Ag(110) [Fm-3m] grown on KDyS2(10-14) [R-3m]
functional: r2SCAN+rVV10
remark: this method failed a lab check: work of separation
interfacial work of separation: 0.934 J/m²